Calculated properties

compound	space group	system	functional	result
PbUO4	Pbcm	Fe on U's site	DFT-HSE06	(−/2−) charge transition level above the VBM 0.36 eV; (−/2−) charge transition level below the CBM 2.78 eV; (2−/3−) charge transition level above the VBM 0.71 eV; (2−/3−) charge transition level below the CBM 2.42 eV; (3−/4−) charge transition level above the VBM 2.63 eV; (3−/4−) charge transition level below the CBM 0.51 eV
KZnF3	Pm-3m	on the lattice of KPdF3	DFT-HSE06	theoretical smallest valence-to-conduction band gap at the same k-point 6.909 eV
Y3LaSi4	Cm	Cm order with 44% unlike pairs	DFT-PBEsol	theoretical band-gap energy 0.00 eV
CuAuCa2	P4/mmm	-	DFT-r2SCAN	ρph(300 K) in the ab plane 12.61 μΩ-cm; c-axis ρe-ph at room temperature 12.91 μΩ-cm; electron-phonon coupling strength λ 0.432; electron mean free path at room temperature 7.610 nm
RbFeF3	Cmmm	-	r2SCAN+U	EFG Vzz (Rb) -1.19 ×10²¹ V/m²; EFG asymmetry parameter η at the Rb site 0.02; Rb quadrupolar coupling magnitude 3.83 MHz; highest-frequency Rb NQR line 1.91 MHz; EFG Vzz (Fe) 20.9 ×10²¹ V/m²; EFG asymmetry parameter η at the Fe site 0.05
CoTbSi2	Cmcm	-	DFT-r2SCAN	reflectance dip wavelength 580 nm; reflectance at the dip 38 %
KNaMg2Ge4O10F2	C2/m	-	DFT-PBEsol	lowest q = 0 optical phonon frequency ν_opt (minus sign if imaginary) 58.28 cm⁻¹; average high-frequency dielectric constant 2.784; static refractive index n(0) averaged over directions 1.669
wurtzite InSb	P63mc	-	r2SCAN+rVV10	net magnetic moment μ 0.00 μB/atom